Q: What does r²SCAN give for neutral B in an interstitial position in Rh8Al in I4/mmm, tetragonal (27-atom host supercell)?
A: The largest shift of a host atom is 0.246 Å.

Q: What does r2SCAN+rVV10 give for the cubic Nb3Pt(111)/hexagonal CaAgP(10-10) interface?
A: The shortest distance across is 2.51 Å and the interface dipole is 0.401 eV.

Q: What does r²SCAN give for Sr3RhTi2O9 in P-3m1, trigonal?
A: The states at the Fermi level per eV per atom of its element (Sr 4d) is 0.035, the states at the Fermi level per eV per atom of its element (Rh 4d) is 2.04, the states at the Fermi level per eV per atom of its element (Ti 3d) is 0.037 and the states at the Fermi level per eV per atom of its element (O 2p) is 0.20.

Q: What does r2SCAN+rVV10 give for MnGaSe3 in Cmc2_1, orthorhombic (at a temperature of 600 K)?
A: The median speed (heat carriers along the worst direction) is 1.1 km/s and the median lifetime (heat carriers along the worst direction) is 17 ps.

Q: What does mBEEF give for Mn2CoIn in F-43m, cubic (remark: not the ground state)?
A: The density of states within about 0.2 eV of the Fermi level is 0.926 states/eV per atom, the mean Fermi velocity is 2.740 10⁵ m/s, the spin polarisation near the Fermi level is -56.80 % and the largest spin moment on one atom is 3.767 μB.

Q: What does r²SCAN give for a (1 1 0)-oriented surface of Ni2ZrAl in Fm-3m, cubic (Ni2ZrAl-terminated, with Ni2ZrAl beneath)?
A: The surface energy is 1.76 J/m2.

Q: What does r²SCAN give for Sr4IrAu in P4/mmm?
A: The mean Bader basin volume (Sr) is 24.0 Å³, the mean Bader basin volume (Ir) is 53.4 Å³ and the mean Bader basin volume (Au) is 53.6 Å³.

Q: What does r²SCAN give for SmAgSi in P-62m (remark: metallic, and in good metals electrons carry most of the heat)?
A: The bulk over shear modulus is 1.70, the longitudinal sound speed is 4.58 km/s, the transverse sound speed is 2.63 km/s, the mean sound speed is 2.92 km/s, the Debye temperature is 316 K and the minimum lattice thermal conductivity is 0.72 W/(m K).

Q: What does r²SCAN give for Ti2CoRuSi2 in R3m, rhombohedral?
A: The density is 5.584 g/cm³, the mean distance to the nearest neighbour is 2.448 Å, the lattice constant a is 4.152 Å, the lattice constant c is 18.64 Å and the mean distance from the Ru site to its 7 nearest neighbours is 2.496 Å.

Q: What does r²SCAN give for Y3Pd8Cu in R3m, rhombohedral?
A: The colour CIELAB (L*) is 80, the colour CIELAB (a*) is -2, the colour CIELAB (b*) is 1 and the colour CIELAB (C*) is 3.

Q: What does r²SCAN give for AgBiGe2S6 in C2/c, monoclinic?
A: The electron effective mass is 0.53 m_e.

Q: What does r2SCAN with HSE06 band edges give for a Sn-on-Al antisite defect in Al4SnO7 in Pmn2_1, orthorhombic (Wyckoff site 4b, x = 0.24, y = 0.67, z = 0.01)?
A: The zero phonon line (hole capture at charge -1) is 2.51 eV and the classical barrier to nonradiative capture (hole capture at charge -1) is 0.03 eV.

Q: What does HSE give for a pair made of a vacant Sb site and Si replacing Sb in cubic gallium(III) antimonide (remark: Si_Sb–v_Sb(-2) can rearrange into a lower defect; the host may rearrange around Si_Sb–v_Sb(-2); Si_Sb–v_Sb can rearrange into a lower defect; shallow levels aren't counted)?
A: The lowest stable charge is -2 e.

Q: What does r²SCAN give for LaCo8P5 in Pmmn, orthorhombic?
A: The mean Bader basin volume (La) is 19.4 Å³, the mean Bader basin volume (Co) is 10.3 Å³ and the mean Bader basin volume (P) is 14.0 Å³.

Q: What does DFT-LDA give for V2TaCrNb2C6 in C2, monoclinic (remark: not the ground state)?
A: The calculated band gap is 0.00 eV.

Task: estimate the r2SCAN with HSE06 band edges result for N replacing S in AgNiSbS3 in P2_12_12_1, orthorhombic (under growth conditions most conducive to the defect, on the 4a site at (0.16, 0.12, 0.91)).
Answer: formation energy with Fermi level in mid gap 2.90 eV

Q: What does vdW-DF3-opt2 give for krypton dichloride in P4_2/mnm, tetragonal?
A: The formation energy is -0.08 eV/atom.

Q: What does r2SCAN+rVV10 give for glassy N0.5Si0.4H0.1 (density 2.869 g/cm³) (remark: a learned potential made the glass)?
A: The mean Born charge (H) is -0.06 e, the mean Born charge (N) is -2.50 e and the mean Born charge (Si) is 3.14 e.

Q: What does r2SCAN shifted to the HSE06 gap give for YWN3 in Pm, monoclinic?
A: The calculated onset above band gap is 0.04 eV, the onset of direct absorption at 10 per μm is 3.05 eV, the direct absorption at 589 nm is 2.2 per μm and the efficiency of an ideal solar cell 0.5 μm thick by direct absorption is 22.5 %.

Task: estimate the r2SCAN+rVV10 result for CaBi2Se4 in R-3m, rhombohedral (remark: without LO-TO splitting).
Answer: highest zone-center phonon 229 cm-1

Task: estimate the r²SCAN result for RhSbP in P21/c.
Answer: gap slope with pressure 8.6 meV/GPa, calculated gap slope with log volume -1.22 eV, calculated least direct gap slope with log volume -2.53 eV and hydrostatic bulk modulus 142 GPa

Task: estimate the r²SCAN result for La2IrZn3Ge4 in P-4m2, tetragonal.
Answer: electrons per atom (filled shells, Zn 3d) 9.9, band centre from the Fermi level (filled shells, Zn 3d) -7.95 eV, electrons per atom (filled shells, Ge 4s) 1.5, band centre from the Fermi level (filled shells, Ge 4s) -8.92 eV, electrons per atom (filled shells, Ge 4p) 3.2 and band centre from the Fermi level (filled shells, Ge 4p) -3.40 eV

Task: estimate the r²SCAN result for erbium dialuminide in Fd-3m, cubic.
Answer: states at the Fermi level per eV per atom of its element (Er 5d) 1.04 and states at the Fermi level per eV per atom of its element (Al 3p) 0.34

Q: What does r²SCAN give for Zr3Pd3In2Al in Amm2, orthorhombic?
A: The reflectance (450 nm) is 51 %, the reflectance (550 nm) is 58 %, the reflectance (633 nm) is 58 % and the reflectance (650 nm) is 58 %.

Task: estimate the r2SCAN+U result for MnAlIrO6 in P-31c, trigonal.
Answer: rms displacement at 298 K (Mn, c) 0.055 Å, rms displacement at 298 K (Mn, perpendicular to c) 0.054 Å, rms displacement at 298 K (Al, c) 0.070 Å, rms displacement at 298 K (Al, perpendicular to c) 0.058 Å, rms displacement at 298 K (Ir, c) 0.050 Å and rms displacement at 298 K (Ir, perpendicular to c) 0.045 Å

Q: What does r2SCAN+rVV10 shifted to the HSE06 gap give for C10H8Br2CuN2 in C2/c?
A: The refractive index at 589 nm (at 30° from c) is 1.66, the refractive index at 589 nm (along b) is 2.04 and the refractive index at 589 nm (at 49° from a) is 2.18.

Q: What does r2SCAN+rVV10 give for 2H-tungsten(IV) telluride?
A: The density is 9.46 g/cm³, the energy above competing phases is 30 meV/atom and the cohesive energy is 4.55 eV/atom.
In the lab, WTe2 (orthorhombic, Pmn21) shows a density of 9.44 g/cm³.

Q: What does GGA-PBEsol give for HgZnSi2P4 in I-4?
A: The calculated smallest direct gap is 1.512 eV.

Task: estimate the r²SCAN result for SrAlOsO6 in P312.
Answer: magnetic moment 0.00 μB/atom

Task: estimate the r2SCAN+rVV10 result for Ba2PdIn in R3m, rhombohedral.
Answer: nearest neighbours (Pd–In) 2.75 Å, nearest neighbours (Ba–Pd) 3.45 Å and nearest neighbours (Ba–In) 3.48 Å

Q: What does r²SCAN give for Ta2NbIn in P4/mmm, tetragonal?
A: The nearest neighbours (Ta–In) is 2.90 Å and the nearest neighbours (Ta–Nb) is 2.90 Å.

Task: estimate the r²SCAN result for Sr2Cu4AgAs3 in P-4m2, tetragonal.
Answer: wavelength (dip in reflectance) 520 nm and reflectance (dip in reflectance) 35 %